Simulation summary

TlHP₂O₆ (space group P1̄) / r2SCAN shifted to the HSE06 gap / index of refraction at 589 nm along a principal axis tilted 4° from a: 1.65 / principal refractive index at 589 nm (axis inclined 31° to c): 1.65 / 589 nm refractive index along an indicatrix axis inclined at 41° to b: 1.72